Simulation summary

At the r2SCAN shifted to the HSE06 gap + SOC level, K$_3$H$_2$I (P-3m1) shows a direct absorption onset at α = 1 μm⁻¹ of 4.54 eV, a calculated energy difference ΔE (absorption onset minus band gap) of 0.34 eV, a direct absorption onset at α = 10 μm⁻¹ of 4.73 eV, a direct absorption coefficient at 589 nm of 0.00 per μm and an ideal PCE at 0.5 μm absorber thickness (direct transitions only) of 0.0 %. According to r2SCAN+rVV10 shifted to the HSE06 gap, SrGe$_5$Br$_{12}$ (C2/m) has a direct absorption onset at α = 1 μm⁻¹ of 3.42 eV, a calculated energy difference ΔE (absorption onset minus band gap) of 0.48 eV, a direct absorption onset at α = 10 μm⁻¹ of 3.98 eV, a direct absorption coefficient at 589 nm of 0.00 per μm and an ideal PCE at 0.5 μm absorber thickness (direct transitions only) of 2.6 %. According to r2SCAN+rVV10 shifted to the HSE06 gap, C$_{13}$H$_{23}$BrO (P2$_1$) has a direct absorption onset at α = 1 μm⁻¹ of 6.12 eV, a calculated energy difference ΔE (absorption onset minus band gap) of 0.57 eV, a direct absorption onset at α = 10 μm⁻¹ of 7.44 eV, a direct absorption coefficient at 589 nm of 0.00 per μm and an ideal PCE at 0.5 μm absorber thickness (direct transitions only) of 0.0 %. According to r2SCAN+rVV10 shifted to the HSE06 gap, K$_2$UO$_2$Br$_4$ (C2/m) has a direct absorption onset at α = 1 μm⁻¹ of 3.60 eV, a calculated energy difference ΔE (absorption onset minus band gap) of 0.14 eV, a direct absorption onset at α = 10 μm⁻¹ of 3.67 eV, a direct absorption coefficient at 589 nm of 0.00 per μm and an ideal PCE at 0.5 μm absorber thickness (direct transitions only) of 0.9 %.